First-principles data

monoclinic NaFeHfTe$_{4}$ [Cm]
functional: DFT-PBEsol
electronic DOS in a window of about ±0.2 eV centered on the Fermi energy: 0.489 states/eV per atom
spin polarization ratio near the Fermi energy: -59.35 %
highest spin moment of any atom: 0.635 Bohr magnetons

C20H13N3S [P-1]
functional: r2SCAN+rVV10
mean atomic volume: 10.2 Å^3/atom

monoclinic CaLaB$_{5}$O$_{10}$ [P2$_{1}$/c]
functional: DFT-r2SCAN
O 2p electron count per atom (filled states): 4.9
oxygen 2p band centre (filled states only, valence band top at zero): -2.86 eV

Zr2TiPd4P4 [Pm]
functional: DFT-HSE06
calculated E$_{gap}$: 0.00 eV

tetragonal LaCo$_{4}$Ge$_{4}$ [I4/m]
functional: DFT-r2SCAN
rigidity modulus: 50.2 GPa
modulus of elasticity in tension: 131 GPa
ν: 0.31
mass density: 7.87 g/cm3
bulk modulus B: 114 GPa
elastic anisotropy (universal index): 1.7

orthorhombic BaZn$_{2}$O$_{3}$ [Immm]
functional: self-consistent phonons (a learned potential corrected by r2SCAN, on DFT's structure as the potential relaxed it when warm)
dynamical stabilization temperature (SCPH, r2SCAN-corrected potential): 0.0 K
degree of anharmonicity σ at 600 K from SCPH with a machine-learned potential corrected to r2SCAN, neglecting zero-point vibrations: 0.37
static frequency of the softest cell-doubling mode at 600 K (SCPH, r2SCAN-corrected potential): 57 1/cm
static SCPH frequency of the lowest zone-center optical mode at 600 K using an r2SCAN-corrected MLIP: 90 1/cm
lowest optical phonon frequency at q = 0 in the static limit, if the mode is polar, at 600 K from SCPH with a machine-learned potential corrected to r2SCAN: 90 1/cm
lowest static mode wavenumber in the superlattice at 600 K from SCPH using an r2SCAN-corrected machine-learned force field: 37 1/cm

orthorhombic MgRuZn [Imma]
functional: DFT-PBEsol
lowest zone-center optical phonon frequency (negative if imaginary): 90.18 1/cm
λ$_{ep}$: 0.404
electron mean free path at room temperature: 8.286 nm

Nb6W5Al [Immm]
functional: DFT-r2SCAN
optical reflectivity R at 450 nm: 54 %
optical reflectivity R at 550 nm: 59 %
optical reflectivity R at 633 nm: 63 %
optical reflectivity R at 650 nm: 63 %